First-principles data

Within r2SCAN+rVV10, Rb<sub>3</sub>Sc<sub>3</sub>ZrSe<sub>8</sub> (space group R-3m, no. 166) is found to have a quadrupole coupling size (Sc) of 1.80 MHz, a highest NQR line (Sc) of 0.350 MHz, a field gradient Vzz (Zr) of 0.30 ×10²¹ V/m², a field gradient's asymmetry (Zr) of 0.00, a quadrupole coupling size (Zr) of 1.26 MHz and a highest NQR line (Zr) of 0.377 MHz.
Within DFT-r2SCAN, Ce<sub>2</sub>ONSe (space group P3m1, no. 156) is found to have a quadrupole coupling size (N) of 0.304 MHz, a highest NQR line (N) of 0.228 MHz, a field gradient Vzz (Se) of 4.25 ×10²¹ V/m² and a field gradient's asymmetry (Se) of 0.00.
Ba<sub>2</sub>ThTcO<sub>6</sub> (space group Fm-3m, no. 225) was studied in DFT-r2SCAN, where its quadrupole coupling size (Th) equals 4.59 MHz, its highest NQR line (Th) equals 1.38 MHz, its field gradient Vzz (Tc) equals 0.10 ×10²¹ V/m², its field gradient's asymmetry (Tc) equals 0.00, its quadrupole coupling size (Tc) equals 0.310 MHz and its highest NQR line (Tc) equals 0.052 MHz.
Within r2SCAN+U, KNpVCl<sub>6</sub> (space group P-31c, no. 163) is found to have a quadrupole coupling size (V) of 0.490 MHz, a highest NQR line (V) of 0.105 MHz, a field gradient Vzz (Cl) of -5.34 ×10²¹ V/m², a field gradient's asymmetry (Cl) of 0.83, a quadrupole coupling size (Cl) of 10.6 MHz and a highest NQR line (Cl) of 5.85 MHz.
Within DFT-r2SCAN, BaAg<sub>9</sub>In<sub>2</sub> (space group R-3m, no. 166) is found to have a quadrupole coupling size (In) of 56.8 MHz and a highest NQR line (In) of 9.46 MHz.
Na<sub>2</sub>BiF<sub>6</sub> (space group P4<sub>2</sub>/mnm, no. 136) was studied in DFT-r2SCAN, where its quadrupole coupling size (Bi) equals 101 MHz and its highest NQR line (Bi) equals 15.7 MHz.
LiCuPu<sub>2</sub>O<sub>8</sub> (space group Cmmm, no. 65) was studied in r2SCAN+U, where its quadrupole coupling size (Cu) equals 71.9 MHz and its highest NQR line (Cu) equals 36.6 MHz.
Ba3ThZr2O9 (space group P-3m1) was studied in DFT-r2SCAN, where its quadrupole coupling size (Zr) equals 4.09 MHz and its highest NQR line (Zr) equals 1.23 MHz.
Within DFT-r2SCAN, TiTaCrRh (space group P4mm, no. 99) is found to have a quadrupole coupling size (Ta) of 182 MHz, a highest NQR line (Ta) of 39.1 MHz, a field gradient Vzz (Cr) of 3.59 ×10²¹ V/m², a field gradient's asymmetry (Cr) of 0.00, a quadrupole coupling size (Cr) of 13.0 MHz and a highest NQR line (Cr) of 6.52 MHz.
C<sub>24</sub>H<sub>24</sub>BN (space group I-42m, no. 121) was studied in r2SCAN+rVV10, where its quadrupole coupling size (N) equals 0.043 MHz and its highest NQR line (N) equals 0.033 MHz.
RbHgBeF<sub>6</sub> (space group C2, no. 5) was studied in DFT-r2SCAN, where its quadrupole coupling size (Be) equals 0.146 MHz and its highest NQR line (Be) equals 0.084 MHz.
Within r2SCAN+rVV10, LaPd<sub>3</sub>Bi<sub>3</sub> (space group P6<sub>3</sub>/m, no. 176) is found to have a quadrupole coupling size (Pd) of 143 MHz, a highest NQR line (Pd) of 42.2 MHz, a field gradient Vzz (Bi) of 42.6 ×10²¹ V/m², a field gradient's asymmetry (Bi) of 0.94, a quadrupole coupling size (Bi) of 434 MHz and a highest NQR line (Bi) of 66.9 MHz.
Within DFT-r2SCAN, Mg<sub>2</sub>AlTaN<sub>4</sub> (space group Pmn2<sub>1</sub>, no. 31) is found to have a quadrupole coupling size (Al) of 2.16 MHz, a highest NQR line (Al) of 0.603 MHz, a field gradient Vzz (Ta) of 15.4 ×10²¹ V/m², a field gradient's asymmetry (Ta) of 0.93, a quadrupole coupling size (Ta) of 1183 MHz and a highest NQR line (Ta) of 230 MHz.
ZrAu<sub>4</sub>Ga<sub>2</sub> (space group R-3m, no. 166) was studied in DFT-r2SCAN, where its quadrupole coupling size (Ga) equals 11.0 MHz and its highest NQR line (Ga) equals 5.51 MHz.
GeI3Br (space group Pmn21) was studied in r2SCAN+rVV10, where its quadrupole coupling size (Br) equals 418 MHz and its highest NQR line (Br) equals 209 MHz.
Within DFT-r2SCAN, Rb<sub>2</sub>KRuOF<sub>5</sub> (space group I4mm, no. 107) is found to have a quadrupole coupling size (K) of 0.576 MHz, a highest NQR line (K) of 0.288 MHz, a field gradient Vzz (Ru) of 6.26 ×10²¹ V/m², a field gradient's asymmetry (Ru) of 0.00, a quadrupole coupling size (Ru) of 69.6 MHz and a highest NQR line (Ru) of 20.9 MHz.